Task: estimate the AM05 result for tetragonal silicon disulfide (I-42d).
Answer: unit cell volume 266.8 Å³ and number of atoms in the cell 12

Q: What does r²SCAN give for Ba2 Nb1 O6 Ti1 (Fm-3m)?
A: The unit cell volume is 530.8 Å³, the number of atoms in the cell is 40 and the volume per atom is 13.27 Å³.

Q: What does r2SCAN+rVV10 give for Ru1 W2 (I4/mmm)?
A: The volume of the unit cell is 91.00 Å³ and the number of atoms in the cell is 6.

Task: estimate the PET-OMAD-S (machine-learned potential) result for ZrCoSi (Pnma).
Answer: conventional cell volume 172.3 Å³ and number of atoms in the cell 12

Q: What does PBEsol give for Mg1 N1 S1 Y1 (P4/mmm)?
A: The unit cell volume (4 atoms) is 64.33 Å³.

Task: estimate the r²SCAN result for Ca4Zn3Al (Pmm2).
Answer: volume of the unit cell 211.3 Å³, number of formula units Z 1 and volume per atom 26.41 Å³

Task: estimate the EAM (force field) result for Ag3 Al5 (Cm).
Answer: volume of the unit cell 266.7 Å³, number of formula units Z 2 and volume per atom 16.67 Å³

Task: estimate the PET-OMAD-S (machine-learned potential) result for Ag6 Sb1 Si1 (Pmm2).
Answer: conventional cell volume 139.0 Å³ and number of formula units Z 1

Task: estimate the r²SCAN result for BeSnS2 (P-4m2).
Answer: unit cell volume (4 atoms) 86.38 Å³ and volume per atom 21.59 Å³

Q: What does r²SCAN give for LaMgAuAl2 (Imm2)?
A: The unit cell volume (10 atoms) is 221.3 Å³ and the volume per atom is 22.13 Å³.

Task: estimate the r2SCAN+rVV10 result for Cu2 Fe1 Pd1 (P4mm).
Answer: unit cell volume (Z = 1) 49.83 Å³ and volume per atom 12.46 Å³

Q: What does r2SCAN+rVV10 give for Ce1 Sb1 Sc1 (I4/mmm)?
A: The cell volume is 334.9 Å³ and the number of formula units Z is 4.

Q: What does PBEsol give for As2 O1 Si2 (Cmc21)?
A: The unit cell volume (Z = 4) is 395.0 Å³.

Task: estimate the r²SCAN result for P1 Ru1 Se1 (P21/c).
Answer: unit-cell volume 199.2 Å³ and number of atoms in the cell 12

Q: What does PET-OMat-S (machine-learned potential) give for A15 Ta3Au (Pm-3n)?
A: The cell volume (Z = 2) is 143.4 Å³.

Task: estimate the HSE06 result for Al1 As1 In3 P3 (Pmm2).
Answer: unit cell volume 198.6 Å³ and number of atoms in the cell 8

Task: estimate the r²SCAN result for Hf2 Pt9 Zn1 (P4/mmm).
Answer: unit-cell volume 187.7 Å³ and number of formula units Z 1

Q: What does r²SCAN give for Au3 Sn1 (I4/mmm)?
A: The unit cell volume (Z = 2) is 152.3 Å³ and the volume per atom is 19.04 Å³.

Q: What does PBEsol give for Heusler-type trimanganese silicide (remark: doubtful)?
A: The cell volume V (Z = 4) is 174.1 Å³.

Q: What does r2SCAN+rVV10 give for Se4 Sn2 Zr1 (Pbam)?
A: The cell volume is 399.7 Å³, the number of formula units Z is 2 and the volume per atom is 28.55 Å³.

Task: estimate the SevenNet-0 (machine-learned potential) result for L12 Cu3Pt.
Answer: volume of the unit cell 51.42 Å³ and number of atoms in the cell 4

Task: estimate the r²SCAN result for Ni2 O1 Ti4 (R3m).
Answer: volume of the unit cell (hexagonal axes) 1082 Å³ and number of atoms in the cell 84

Q: What does r2SCAN+rVV10 give for KNa2Nb3O9 (P3c1)?
A: The unit-cell volume is 369.0 Å³ and the number of atoms in the cell is 30.

Task: estimate the HSE06+D3 result for Cr1 S16 W7 (P-6m2).
Answer: unit cell volume 399.8 Å³ and number of atoms in the cell 24